Simulation summary

Formula	Symmetry	Functional	Remark	Result
Br8Fr3Mn2	#166	r2SCAN+U+rVV10	-	N(E_F) with SOC 0.54 per eV per atom
Y4Ir2Zn	R-3m	r²SCAN	-	N(E_F) with SOC 0.66 per eV per atom; SOC-corrected cohesive energy 5.06 eV atom⁻¹
O7Pt2Sr2	#227	r²SCAN	-	N(E_F) with SOC 0.45 per eV per atom
Ca2Au6Ge	P-3m1	r²SCAN	-	N(E_F) with SOC 0.34 per eV per atom
Pd2Pt5Sc	#139	r²SCAN	-	N(E_F) with SOC 1.03 per eV per atom
PuCm6O12	#148	r2SCAN+U	-	N(E_F) with SOC 0.41 per eV per atom
Ge3Pt4Y2Zn	#115	r²SCAN	-	N(E_F) with SOC 0.46 per eV per atom
Er2S4Yb	#62	r²SCAN	4f levels left out	N(E_F) with SOC 0.74 per eV per atom